DFT results

Task: estimate the r2SCAN result for Mg4LaSi3 [P4/mmm].
Answer: net moment per formula unit 0.00 μB

Task: estimate the PBE result for monoclinic Ga2O3.
Answer: net moment per formula unit 0.00 μB

Q: What does r2SCAN+rVV10 give for Cd2CaTe3 [Cc]?
A: The net moment per formula unit is 0.00 μB.

Q: What does r2SCAN give for Ga3MoZr [P6_3/mmc]?
A: The net moment per formula unit is 0.00 μB.

Task: estimate the r2SCAN result for Ru8HfSi7 [R3].
Answer: net moment per formula unit 0.00 μB

Q: What does r2SCAN give for MoNb2ZrAs4 [Pm]?
A: The net moment per formula unit is 0.00 μB.

Task: estimate the r2SCAN+U result for FeSiO3 [C2/c].
Answer: net moment per formula unit 0.00 μB

Q: What does PBE give for SnRuSr2O6 [P4/mmm] (remark: doubtful; another spin order may be lower)?
A: The net moment per formula unit is 1.51 μB.

Task: estimate the r2SCAN+rVV10 result for La2CaTe4 [I-42d].
Answer: net moment per formula unit 0.00 μB

Task: estimate the r2SCAN result for CdSiF6 [R-3].
Answer: net moment per formula unit 0.00 μB

Q: What does vdW-DF2 give for Al2Cu3Co3 [Amm2] (remark: another spin order may be lower)?
A: The net moment per formula unit is 2.48 μB.

Q: What does r2SCAN give for L21 SnZrCo2?
A: The net moment per formula unit is 2.0 μB.

Q: What does r2SCAN+SOC give for Pt7Co2 [P-31m]?
A: The net moment per formula unit is 6.21 μB.

Q: What does r2SCAN give for Y2Si5 [P-1]?
A: The net moment per formula unit is 0.00 μB.

Q: What does optB86b-vdW give for RuC2O2F2 [Cmce]?
A: The net moment per formula unit is 0.00 μB.

Task: estimate the r2SCAN result for Sn2CdMgP4 [I-42m].
Answer: net moment per formula unit 0.00 μB

Q: What does r2SCAN+D3(BJ) give for Cu3Nb2O8 [P-1] (remark: not the ground state)?
A: The net moment per formula unit is 3.00 μB.

Q: What does r2SCAN+rVV10 give for Bi2LiNa5 [P-6m2]?
A: The net moment per formula unit is 0.00 μB.

Task: estimate the PBEsol result for ZnCoRhTa [F-43m] (remark: other calculations of this phase find no net moment).
Answer: net moment per formula unit 0.64 μB

Task: estimate the r2SCAN+rVV10 result for Sn3(P2S6)S [R3].
Answer: net moment per formula unit 0.00 μB

Q: What does r2SCAN give for Pd3RuMn4 [I4/mmm]?
A: The net moment per formula unit is 0.00 μB.

Q: What does r2SCAN give for BiSnTi6 [Pm-3]?
A: The net moment per formula unit is 6.15 μB.

Q: What does r2SCAN+U give for RuCr2MnO8 [Cmmm]?
A: The net moment per formula unit is 0.00 μB.

Task: estimate the r2SCAN result for CaNCl [C2/m].
Answer: net moment per formula unit 0.00 μB